formula; symmetry; system; method; remark; result; expt.
orthorhombic SnCa2Ba; Cmcm, orthorhombic; (001) in-plane biaxial strain of -0.8%; AM05; -; "density of states within about 0.2 eV of the Fermi level 0.645 states/eV per atom; energy relative to the unstrained cell 0.784 meV/atom; mean in-plane stress, positive in tension -0.348 GPa"; -
hexagonal Sn2Rh4YCa (11-20); P-6m2, hexagonal; slab thickness = 11.1 Å; HSE; -; density of states within about 0.2 eV of the Fermi level 0.420 states/eV per atom; -
B20 rhodium monogermanide; -; -; r²SCAN; doubtful: the average over energy may be far from the value at the Fermi level itself, and can even change the other way; density of states within about 0.2 eV of the Fermi level 0.247 states/eV per atom; -
tetragonal Rh2YB2C; I4/mmm, tetragonal; at a pressure of 10 GPa; GGA-PBEsol; -; density of states within about 0.2 eV of the Fermi level 0.327 states/eV per atom; -
h-zirconium ruthenium phosphide; -; -; rSCAN; -; density of states within about 0.2 eV of the Fermi level 0.618 states/eV per atom; -
LiMgLaPd2; I-4m2; -0.8% uniaxial strain along [100]; GGA-PBEsol; -; "density of states within about 0.2 eV of the Fermi level 0.485 states/eV per atom; energy relative to the unstrained cell 0.243 meV/atom; uniaxial stress, positive in tension -0.461 GPa"; -
SnAg4Se5; -; (001) thin film, ≈8-Å-thick layer; r²SCAN; -; density of states within about 0.2 eV of the Fermi level 0.524 states/eV per atom; -
rhombohedral La2PTe; R-3m, rhombohedral; with the lattice vectors of La2AsTe; SG4; -; "density of states within about 0.2 eV of the Fermi level 0.444 states/eV per atom; mean Fermi velocity 5.159 10⁵ m/s; Drude plasma energy (mean over directions) 3.470 eV; Drude plasma energy (in the basal plane) 3.743 eV; Drude plasma energy (along c) 2.844 eV; resistivity times mean free path, ρλ (mean over directions) 22.94 10⁻¹⁶ Ω m²"; -
CaZnGe; P-62m; -; GGA-PBEsol; -; "density of states within about 0.2 eV of the Fermi level 0.132 states/eV per atom; shear modulus (Hill average) 42.38 GPa; Young's modulus (Hill average) 103.0 GPa; elastic constant C11 108.5 GPa; elastic constant C12 27.53 GPa; elastic constant C13 39.87 GPa"; -
MgAgAs-type NiErSb; -; +2% equibiaxial strain in (110), other strain components zero; GGA-PBEsol; -; "density of states within about 0.2 eV of the Fermi level 2.673 states/eV per atom; mean Fermi velocity 0.537 10⁵ m/s; spin polarisation near the Fermi level -92.12 %; largest spin moment on one atom 2.643 μB; energy relative to the unstrained cell 10.81 meV/atom; mean in-plane stress, positive in tension 3.885 GPa"; -
monoclinic In2Ni3Te2; C2/m, monoclinic; -; r2SCAN+rVV10; -; density of states within about 0.2 eV of the Fermi level 0.448 states/eV per atom; -
trigonal In2V3HfC2; P3m1, trigonal; -; BLYP; -; density of states within about 0.2 eV of the Fermi level 0.698 states/eV per atom; -
TaNb2Au6; R-3m; at 8 GPa; HSE; -; density of states within about 0.2 eV of the Fermi level 0.210 states/eV per atom; -
Cu2In; Fd-3m; -; r2SCAN+SOC; -; density of states within about 0.2 eV of the Fermi level 0.225 states/eV per atom; -
tetragonal HgNi2Co; P4/mmm, tetragonal; with the lattice vectors of CoNi2Zn; PBEsol+SOC; -; "density of states within about 0.2 eV of the Fermi level 0.885 states/eV per atom; largest spin moment on one atom 1.578 μB; largest orbital moment on one atom, in size 0.065 μB"; -
Cr3Si-type V3Ge; -; -; LDA; -; density of states within about 0.2 eV of the Fermi level 1.599 states/eV per atom; -
L12 Pt3Cr; Pm-3m, cubic; (001) in-plane biaxial strain of -0.75%; BEEF-vdW; -; "density of states within about 0.2 eV of the Fermi level 1.340 states/eV per atom; spin polarisation near the Fermi level 54.26 %; largest spin moment on one atom 2.864 μB; energy relative to the unstrained cell 1.514 meV/atom; mean in-plane stress, positive in tension -2.106 GPa"; unstrained Pt3Cr (Pm-3m): ordered moment = 2.22 μB (for Cr, 300 K, ordered alloy)
1T-tantalum disulphide; -; +3.6% uniaxial deformation along [11-20]; r2SCAN+D3(BJ); -; "density of states within about 0.2 eV of the Fermi level 0.536 states/eV per atom; mean Fermi velocity 5.155 10⁵ m/s; energy relative to the unstrained cell 11.60 meV/atom; uniaxial stress, positive in tension 5.229 GPa"; -
PdAl2; Fm-3m; -; GGA-PBEsol; -; "density of states within about 0.2 eV of the Fermi level 0.387 states/eV per atom; mean Fermi velocity 10.51 10⁵ m/s; shear modulus (Hill average) 36.67 GPa; Young's modulus (Hill average) 99.83 GPa; elastic constant C11 162.1 GPa; elastic constant C12 98.76 GPa"; -
tetragonal GaRh2Ta; I4/mmm, tetragonal; with the lattice vectors of HfRh2Ga; GGA-PBEsol; -; "density of states within about 0.2 eV of the Fermi level 0.689 states/eV per atom; mean Fermi velocity 2.883 10⁵ m/s; Drude plasma energy (along c) 4.671 eV; resistivity times mean free path, ρλ (mean over directions) 14.99 10⁻¹⁶ Ω m²; resistivity times mean free path, ρλ (along c) 9.962 10⁻¹⁶ Ω m²"; -
tetragonal GaCu2BaS4; I-42m, tetragonal; -; r²SCAN; -; density of states within about 0.2 eV of the Fermi level 0.480 states/eV per atom; -
monoclinic SnHgSTe; C2/m, monoclinic; -; LDA; -; density of states within about 0.2 eV of the Fermi level 0.234 states/eV per atom; -
AgGeSeS2; C2/m; +3% biaxial strain in the (001) plane; v2-sregTM; -; density of states within about 0.2 eV of the Fermi level 0.631 states/eV per atom; -
rhombohedral V3N2 (0001); R-3c, rhombohedral; slab thickness = 9.4 Å; GGA-PBEsol; -; density of states within about 0.2 eV of the Fermi level 0.823 states/eV per atom; -
rhombohedral Mo2TaTiO6; R3, rhombohedral; with the lattice vectors of TiVMo2O6; WC; -; density of states within about 0.2 eV of the Fermi level 0.687 states/eV per atom; -
tetragonal Al4CoFe3; P4/mmm, tetragonal; at a pressure of 2 GPa; WC; -; "density of states within about 0.2 eV of the Fermi level 0.866 states/eV per atom; spin polarisation near the Fermi level -66.70 %; largest spin moment on one atom 0.734 μB"; -
orthorhombic Hg3Zn2SeTe4; Immm, orthorhombic; -; vdW-DF2; -; density of states within about 0.2 eV of the Fermi level 0.503 states/eV per atom; -
cubic FeAlCa6O2; Fm-3m, cubic; -; LAK; -; "density of states within about 0.2 eV of the Fermi level 1.166 states/eV per atom; spin polarisation near the Fermi level -56.25 %; largest spin moment on one atom 3.077 μB"; -
tetragonal Pt3Nb; I4/mmm, tetragonal; -; LDA; -; "density of states within about 0.2 eV of the Fermi level 0.529 states/eV per atom; mean Fermi velocity 4.565 10⁵ m/s"; -
LiTiPt6; P4/mmm; -; r²SCAN; -; density of states within about 0.2 eV of the Fermi level 0.753 states/eV per atom; -
GaTi3; -; (111) thin film, ≈9-Å-thick layer; GGA-PBEsol; -; density of states within about 0.2 eV of the Fermi level 1.522 states/eV per atom; -
rhombohedral NiBaGe2; R-3m, rhombohedral; -; TM; -; "density of states within about 0.2 eV of the Fermi level 0.433 states/eV per atom; mean Fermi velocity 5.200 10⁵ m/s"; -